Mg3Pt2Ag [Cmmm] was studied in DFT (r2SCAN), where its imaginary part of the interband dielectric function at 0.5 eV equals 71, its imaginary part of the interband dielectric function at 0.75 eV equals 45, its imaginary part of the interband dielectric function at 1 eV equals 38, its imaginary part of the interband dielectric function at 1.25 eV equals 26, its imaginary part of the interband dielectric function at 1.5 eV equals 17 and its imaginary part of the interband dielectric function at 2 eV equals 12. Ca3Ag2In [P4/mmm] was studied in DFT (r2SCAN), where its imaginary part of the interband dielectric function at 3 eV equals 6.5 and its imaginary part of the interband dielectric function at 5 eV equals 3.3. Within DFT (r2SCAN), Hf3Rh4Zn [P4/mmm] is found to have an imaginary part of the interband dielectric function at 0.5 eV of 53, an imaginary part of the interband dielectric function at 0.75 eV of 35, an imaginary part of the interband dielectric function at 1 eV of 22, an imaginary part of the interband dielectric function at 1.25 eV of 19, an imaginary part of the interband dielectric function at 1.5 eV of 15 and an imaginary part of the interband dielectric function at 2 eV of 10. Within r²SCAN+rVV10, Y8BiSb3Te4 [R-3m] is found to have an imaginary part of the interband dielectric function at 3 eV of 8.5 and an imaginary part of the interband dielectric function at 5 eV of 10. Mg2Sb [C2/m] was studied in DFT (r2SCAN), where its imaginary part of the interband dielectric function at 3 eV equals 17 and its imaginary part of the interband dielectric function at 5 eV equals 6.2. ScZrNi2Sb2 [I-42d] was studied in DFT (r2SCAN), where its imaginary part of the interband dielectric function at 3 eV equals 16 and its imaginary part of the interband dielectric function at 5 eV equals 15. Y6SnS4 [Cmcm] was studied in DFT (r2SCAN), where its imaginary part of the interband dielectric function at 0.5 eV equals 68, its imaginary part of the interband dielectric function at 0.75 eV equals 41, its imaginary part of the interband dielectric function at 1 eV equals 30, its imaginary part of the interband dielectric function at 1.25 eV equals 22, its imaginary part of the interband dielectric function at 1.5 eV equals 17 and its imaginary part of the interband dielectric function at 2 eV equals 6.8. Y2Fe [I4/mmm] was studied in r²SCAN+rVV10, where its imaginary part of the interband dielectric function at 3 eV equals 9.1 and its imaginary part of the interband dielectric function at 5 eV equals 5.8. Within DFT (r2SCAN), SrScCu10 [Pmmm] is found to have an imaginary part of the interband dielectric function at 0.5 eV of 80, an imaginary part of the interband dielectric function at 0.75 eV of 49, an imaginary part of the interband dielectric function at 1 eV of 27, an imaginary part of the interband dielectric function at 1.25 eV of 17, an imaginary part of the interband dielectric function at 1.5 eV of 11 and an imaginary part of the interband dielectric function at 2 eV of 10. Ca5Mg3 [I4/mcm] was studied in DFT (r2SCAN), where its imaginary part of the interband dielectric function at 0.5 eV equals 89, its imaginary part of the interband dielectric function at 0.75 eV equals 33, its imaginary part of the interband dielectric function at 1 eV equals 18, its imaginary part of the interband dielectric function at 1.25 eV equals 11, its imaginary part of the interband dielectric function at 1.5 eV equals 7.0 and its imaginary part of the interband dielectric function at 2 eV equals 3.2. Within DFT (r2SCAN), LaCuIn6 [P4/mmm] is found to have an imaginary part of the interband dielectric function at 0.5 eV of 83, an imaginary part of the interband dielectric function at 0.75 eV of 55, an imaginary part of the interband dielectric function at 1 eV of 42, an imaginary part of the interband dielectric function at 1.25 eV of 33, an imaginary part of the interband dielectric function at 1.5 eV of 32 and an imaginary part of the interband dielectric function at 2 eV of 29. Within DFT (r2SCAN), YRhP [P-6m2] is found to have an imaginary part of the interband dielectric function at 0.5 eV of 1.2, an imaginary part of the interband dielectric function at 0.75 eV of 32, an imaginary part of the interband dielectric function at 1 eV of 22, an imaginary part of the interband dielectric function at 1.25 eV of 18, an imaginary part of the interband dielectric function at 1.5 eV of 22 and an imaginary part of the interband dielectric function at 2 eV of 13.